{"compound": "La2AgP2O", "space_group": "C2/m, no. 12", "method": "HSE06 + SOC", "Seebeck coefficient along the most conductive principal axis at room temperature without doping [μV/K]": -510, "Seebeck coefficient along the most conductive principal axis at 600 K without doping [μV/K]": 167, "Seebeck coefficient along the most conductive principal axis at 900 K without doping [μV/K]": 128, "zero-doping Seebeck coefficient at room temperature in the second most conductive principal direction [μV/K]": 268, "zero-doping Seebeck coefficient at 600 K in the second most conductive principal direction [μV/K]": -228, "zero-doping Seebeck coefficient at 900 K in the second most conductive principal direction [μV/K]": -132}
{"compound": "beta-LaS2", "system": "S vacancy defect, 4c (0.39, 0.25, 0.14)", "method": "DD-RSH-CAM", "charge-state transition level (2+/0) referenced to the VBM [eV]": 0.55, "charge-state transition level (2+/0) under the CBM [eV]": 0.86}
{"compound": "TaVMo2O11", "space_group": "R3m, no. 160", "method": "r²SCAN+D3(BJ)", "remark": "doubtful", "hole effective mass mh* harmonically averaged over directions [m0]": 2.492}
{"compound": "C5H6N3NaO7", "space_group": "P2_1/m, no. 11", "method": "r²SCAN+rVV10", "energy above the convex hull [meV/atom]": 450, "E_coh [eV/atom]": 4.54, "mass density [g/cm^3]": 1.92}
{"compound": "Na5IBr4", "space_group": "I4/mmm, no. 139", "method": "r²SCAN+rVV10", "average electron effective mass [m0]": 0.33}
{"compound": "NaCrSi2O6", "space_group": "C2/c, no. 15", "method": "r²SCAN+U", "electron mass 4° off the a-axis [m0]": 2.1, "electron effective mass along b [m0]": 2.7, "effective electron mass at 4° to the ab-plane normal [m0]": 9.2}
{"compound": "FeNpO4", "space_group": "P2_1/c, no. 14", "method": "r²SCAN+U", "energy separation to the next valence band of the same spin [eV]": 0.66}
{"compound": "FeAsS", "space_group": "P21/c", "method": "r²SCAN", "formation energy [eV/atom]": -0.36}
{"compound": "In0.1875Al0.8125As/Ge on GaAs(110)", "method": "HSE06 + SOC", "remark": "this method failed a lab check: barrier for electrons", "conduction band offset Ec(Ge) − Ec(In0.1875Al0.8125As) [eV]": -0.090}
{"compound": "Sn2SeTe", "system": "sheet", "method": "evGW0@r²SCAN", "theoretical energy gap [eV]": 1.05}
{"compound": "C14H15N5S", "space_group": "P-1", "method": "r²SCAN+rVV10", "electron effective mass at 5° from [101] [m0]": 2.2, "effective electron mass at 13° to the b* axis [m0]": 11, "electron effective mass at 22° from [10−1] [m0]": 31}
{"compound": "Fe2Co3Ge", "space_group": "P-3m1, no. 164", "system": "300 K", "method": "r²SCAN", "phonon frequency below which 50% of the heat is carried [cm^-1]": 164, "phonon frequency below which 90% of the heat is carried [cm^-1]": 237}
{"compound": "CaLa2Ir", "space_group": "R-3m, no. 166", "method": "optB88-vdW", "DOS within ~0.2 eV of EF [states/eV per atom]": 1.036, "Fermi velocity averaged over the Fermi surface [10⁵ m/s]": 2.879}
{"compound": "NiPt3", "space_group": "Pmm2, no. 25", "method": "r²SCAN + SOC", "μ_orb of Ni (spins ∥ c) [μB]": 0.023, "Ni orbital moment for magnetization along the b axis [μB]": 0.007}
{"compound": "MnIr3", "space_group": "Pm-3m, no. 221", "method": "r²SCAN+DMFT at 600 K with a fixed double counting, paramagnetic", "paramagnetic DMFT band gap [eV]": 0.0, "largest DMFT instantaneous on-site magnetic moment (z component) [μB]": 2.56, "largest dynamically screened local magnetic moment along a single axis in the paramagnetic phase (DMFT) [μB]": 1.60}
{"compound": "BaCaAg2Zn2 (11-20) surface", "space_group": "P-3m1, no. 164", "system": "film thickness 9.3 Å", "method": "DFT-LDA", "theoretical energy gap [eV]": 0.00}
{"compound": "alpha-Al2O3", "space_group": "R-3c", "system": "C on Al's site next to Ga on Al's site", "method": "HSE", "remark": "C_Al–Ga_Al(-1) has rearranged away from the named sites", "net spin moment at charge -1 [μB]": 0}
{"compound": "cubic RuS2(100)/cubic LiCl(100) stack", "method": "r²SCAN+rVV10", "work of separation [J m⁻²]": 0.318, "minimum interfacial distance [angstrom]": 2.60, "interface dipole [eV]": 0.645}
{"compound": "PrUO4", "space_group": "R-3m, no. 166", "method": "r²SCAN+U", "electron effective mass for density of states calculations [m0]": 14, "conduction band effective density of states Nc at room temperature [cm^-3]": 1.3e+21, "energy separation to the next conduction band of the same spin [eV]": 0.05, "hole effective mass [m0]": 4.6, "m*_DOS,h [m0]": 7.2, "Nv at room temperature [cm^-3]": 4.9e+20}
{"compound": "K2UO2S2", "space_group": "C2/m, no. 12", "method": "r²SCAN shifted to the HSE06 gap + SOC", "theoretical excess of the optical onset over the energy gap [eV]": 0.09, "E_onset (direct absorption, α = 10/μm) [eV]": 2.71, "direct optical absorption coefficient α at λ = 589 nm [per μm]": 0.00, "η_max of an ideal 0.5 μm thick solar cell (direct transitions only) [%]": 13.5}
{"compound": "CdGaSbSe", "space_group": "R3m", "method": "HSE", "theoretical smallest direct gap [eV]": 0.888}
{"compound": "BaAg2SnSeS3", "space_group": "P1", "method": "r²SCAN and r²SCAN+rVV10", "remark": "signs depend on the cell's orientation", "r43 (electronic contribution) [pm/V]": 0.95, "r53 (electronic contribution) [pm/V]": 0.53, "r22 (electronic contribution) [pm/V]": -0.77, "r11 (electronic contribution) [pm/V]": -0.67, "r32 (electronic contribution) [pm/V]": 0.83, "r21 (electronic contribution) [pm/V]": 0.56}
{"compound": "BaSrCdP2", "space_group": "Cmc2_1, no. 36", "method": "PBE0", "lowest optical phonon frequency at Γ (imaginary shown as negative) [cm^-1]": 67.23}
{"compound": "Pd7GaGe2", "space_group": "I4/mmm, no. 139", "method": "r²SCAN", "average interband ε₂ between 800 and 2500 nm": 39}